Computed values

[DFT (r2SCAN)] triclinic Ag₈Pt(BC₄N₄)₇(CN)₄ (space group P1): calculated density = 2.29 g/cc, E_compound − E_competing phases = 588 meV/atom, E_coh per atom = 5.52 eV/atom
[DFT (r2SCAN)] orthorhombic Ca₂Mn₇P₄ (space group Pmn2₁): Bader volume averaged over Ca sites = 13.1 Å^3, Bader volume averaged over Mn sites = 13.4 Å^3, Bader volume averaged over P sites = 21.7 Å^3
[r2SCAN + spin-orbit coupling] orthorhombic Sr₅Sn₂P₆ (space group Pbam), electrons (remark: The undoped crystal's own electrons and holes change the coefficient by 10 μV/K or more up to 10¹⁸ per cm³ at 900 K, and the second set's often at heavier doping and lower temperature too. Those values hang on the gap, and on giving electrons and holes the same relaxation time. r2SCAN usually makes a gap too narrow. HSE06 gives these bands a gap of 1.02 eV): absolute Seebeck coefficient S(T = 300 K) at doping level N = 1e+18 cm⁻³ = -327 uV/K, absolute Seebeck coefficient S(T = 300 K) at doping level N = 1e+19 cm⁻³ = -154 uV/K, absolute Seebeck coefficient S(T = 300 K) at doping level N = 1e+20 cm⁻³ = -66 uV/K
[hybrid DFT (HSE06)] ilmenite-type ZnMnO₃: calculated E_gap = 3.30 eV
[DFT (r2SCAN)] tetragonal ScMgSi (space group I4/mmm): average Bader charge of Sc = 1.51 e, average Bader charge of Mg = 1.46 e, average Bader charge of Si = -2.64 e
[DFT (r2SCAN)] tetragonal V₂MnRu₅ (space group I4/mmm): CIELAB lightness = 86, colour parameter a* = 0.00, b* = 0.00, colour coordinate C* (CIELAB) = 0.00
[DFT (r2SCAN)] tetragonal TiRh₄Zn₂Sn (space group P4/mmm) (remark: metallic, and in good metals electrons carry most of the heat): B/G ratio = 3.19, longitudinal speed of sound = 5.28 km/s, shear sound velocity = 2.48 km/s, Debye velocity = 2.80 km/s, θ_D = 342 K, minimum lattice thermal conductivity = 0.97 W/m-K
[DFT (r2SCAN)] tetragonal Mg₅Zn₄Ga (space group P4/mmm): unscreened Drude plasma frequency ħω_p = 8.43 eV, minimum Drude plasma frequency over polarization directions = 8.09 eV, lowest-energy plasmon = 12.13 eV, localised surface plasmon Q factor (−ε_1/ε_2) for 633 nm light = 3.6, total solar absorptance of an opaque surface = 13 %, VLT (10 nm film) = 28 %
[TM] rhombohedral BaLa₂Ir (space group R3̄m), biaxial ε_∥ = -0.5%, (0001) plane: average volume per atom = 39.1 Å3/atom
[DFT (r2SCAN)] CdO (space group P63mc): lowest zone-centre optic mode frequency (negative when imaginary) = 36.00 cm^-1
[PET-MAD-S 1.6+D3(BJ) (machine-learned potential)] BiSb3Se4Te2 (space group Cm), sheet, 2 layers: cleavage energy E_cl = 0.34 J m⁻²
[r2SCAN+SOC] cubic Ba₃Nb₄O₁₂ (space group Im3̄m), barium-site strontium, 1 out of 6 (remark: doubtful): D(E) averaged from about 0.4 eV below to about 0.4 eV above E_F = 0.178 states/eV per atom